According to r2SCAN meta-GGA, SrNiPdSn2 (I-4m2) has a principal component of the electric field gradient at the tin site of 12.0 ×10²¹ V/m² and a η of the EFG at Sn of 0.16.
According to r2SCAN meta-GGA, monoclinic Ba₃RhCu (P2₁/m) has a principal component of the electric field gradient at the rhodium site of -4.50 ×10²¹ V/m², a η of the EFG at Rh of 0.49, a principal component of the electric field gradient at the copper site of -4.67 ×10²¹ V/m², a η of the EFG at Cu of 0.21, an unsigned quadrupole coupling constant (QCC) of Cu of 24.8 MHz and a Cu NQR frequency ν_NQR (highest line) of 12.5 MHz.
At the r²SCAN+rVV10 level, monoclinic C₈H₁₅F₆N₂P (P2₁/m) shows a principal component of the electric field gradient at the phosphorus site of 0.38 ×10²¹ V/m² and a η of the EFG at P of 0.09.
At the r2SCAN meta-GGA level, AgHf4S8 (F-43m) shows a principal component of the electric field gradient at the silver site of 0.00 ×10²¹ V/m².
At the r2SCAN meta-GGA level, rhombohedral Ca₃Pt₇Cu₂ (R3̄m) shows a principal component of the electric field gradient at the copper site of -5.10 ×10²¹ V/m², a η of the EFG at Cu of 0.00, an unsigned quadrupole coupling constant (QCC) of Cu of 27.1 MHz and a Cu NQR frequency ν_NQR (highest line) of 13.6 MHz.
According to r2SCAN meta-GGA, tetragonal Ta₆VW (I4/mmm) has a principal component of the electric field gradient at the vanadium site of 0.55 ×10²¹ V/m², a η of the EFG at V of 0.29, an unsigned quadrupole coupling constant (QCC) of V of 0.695 MHz, a V NQR frequency ν_NQR (highest line) of 0.148 MHz, a principal component of the electric field gradient at the tungsten site of -4.90 ×10²¹ V/m² and a η of the EFG at W of 0.04.
According to r2SCAN meta-GGA, tetragonal AgIn₄ (I4/m) has a principal component of the electric field gradient at the indium site of 1.52 ×10²¹ V/m², a η of the EFG at In of 0.47, an unsigned quadrupole coupling constant (QCC) of In of 28.3 MHz and an In NQR frequency ν_NQR (highest line) of 4.63 MHz.
At the r²SCAN+rVV10 level, hexagonal KPbSb (P6₃mc) shows a principal component of the electric field gradient at the antimony site of -12.6 ×10²¹ V/m², a η of the EFG at Sb of 0.00, an unsigned quadrupole coupling constant (QCC) of Sb of 165 MHz and a Sb NQR frequency ν_NQR (highest line) of 49.6 MHz.